## CaYScTe2Se2 (space group P2/m, No. 10)
RPBE results
unit cell volume (7 atoms): 218.7 Å³

## Sc7P3 (space group P63mc)
HSE06 results
unit cell volume: 395.7 Å³
number of formula units Z: 2
volume per atom: 19.79 Å³

## BaCo2Sb2 (space group Fmmm, No. 69)
r2SCAN results
unit cell volume (Z = 4): 461.0 Å³

## BiSe2 (bismuth diselenide) (space group C2/m, No. 12)
r2SCAN+rVV10 results
unit cell volume (12 atoms): 334.6 Å³

## NaV2S2O (space group P4/mmm, No. 123)
PBEsol results
unit cell volume (Z = 1): 97.39 Å³

## SrSn(IO3)6 (space group R-3, No. 148)
r2SCAN results
unit cell volume (hexagonal axes, Z = 3): 1134 Å³
volume per atom: 14.54 Å³

## Cr3Ge (space group Pm-3n, No. 223)
PBEsol results
unit cell volume: 92.86 Å³
number of formula units Z: 2

## MgSb2Se4 (space group C2/m, No. 12)
r2SCAN+rVV10 results
unit cell volume: 748.7 Å³
number of atoms in the cell: 28

## CuAgSn6 (space group R-3, No. 148)
PBEsol results
unit cell volume (hexagonal axes): 574.3 Å³
number of formula units Z: 3

## Co2O3 (dicobalt trioxide) (space group R-3c, No. 167)
PBE results
unit cell volume (hexagonal axes, 30 atoms): 259.9 Å³
volume per atom: 8.663 Å³

## Zr2Ti2PbSb (space group I4mm, No. 107)
MACE-MPA-0 (machine-learned potential) results
unit cell volume (Z = 2): 254.3 Å³
volume per atom: 21.19 Å³

## ZnHgSSe (space group R3m, No. 160)
PBE results
unit cell volume (hexagonal axes, 12 atoms): 302.5 Å³

## hexagonal MnPtGa (space group P63/mmc)
rev-vdW-DF2 results
unit cell volume: 88.68 Å³
number of formula units Z: 2

## Zr4GaN2 (space group P63/mmc, No. 194)
PBEsol results
unit cell volume: 222.3 Å³
number of formula units Z: 2
volume per atom: 15.88 Å³

## HfAu2 (space group I4/mmm, No. 139)
MS2 results
unit cell volume (Z = 2): 106.9 Å³

## Mg5HgS2Se2Te2 (space group P1, No. 1)
LDA results
unit cell volume: 319.7 Å³
number of atoms in the cell: 12
volume per atom: 26.64 Å³

## HgTe (mercury(II) telluride) (space group Pm-3m, No. 221)
r2SCAN+D4 results
unit cell volume (Z = 1): 53.46 Å³
volume per atom: 26.73 Å³

## BaIrP (space group P213, No. 198)
r2SCAN results
unit cell volume (12 atoms): 274.7 Å³

## InGaO3 (space group R32)
SevenNet-l3i5 (machine-learned potential) results
unit cell volume (hexagonal axes, 30 atoms): 349.4 Å³

## CaMg5Zn2 (space group Immm, No. 71)
LDA results
unit cell volume (Z = 2): 331.4 Å³
volume per atom: 20.71 Å³

## Cd4SnSe5 (space group I4/mmm)
MACE-MPA-0 (machine-learned potential) results
unit cell volume: 487.4 Å³
number of formula units Z: 2

## TaWO4 (space group I-4m2, No. 119)
PBEsol results
unit cell volume (Z = 2): 133.5 Å³

## TiNbAu (space group P-3m1, No. 164)
vdW-DF-cx results
unit cell volume: 100.0 Å³
number of atoms in the cell: 6

## AlTi2O5 (space group Cmc21, No. 36)
r2SCAN+U results
unit cell volume: 351.4 Å³
number of atoms in the cell: 32
volume per atom: 10.98 Å³

## MoN2 (space group P-6m2)
rVV10 results
unit cell volume: 29.33 Å³
number of atoms in the cell: 3
volume per atom: 9.778 Å³

## D024 ZrPd3
optPBE-vdW results
unit cell volume: 263.6 Å³
number of atoms in the cell: 16

## hexagonal YGaO3 (space group P63cm)
r2SCAN results
unit cell volume (30 atoms): 368.7 Å³
volume per atom: 12.29 Å³

## GeSiO3 (space group Amm2)
r2SCAN results
unit cell volume (Z = 2): 115.0 Å³
volume per atom: 11.50 Å³

## Na4GeO3 (space group Cc, No. 9)
r2SCAN results
unit cell volume (32 atoms): 481.6 Å³

## YScAl2O6 (space group I-42m)
r2SCAN results
unit cell volume: 193.7 Å³
number of formula units Z: 2

## Nb5Se4 (space group I4/m, No. 87)
PBEsol results
unit cell volume (Z = 2): 329.4 Å³

## GaSi2P (space group R3m, No. 160)
r2SCAN results
unit cell volume (hexagonal axes, Z = 3): 241.9 Å³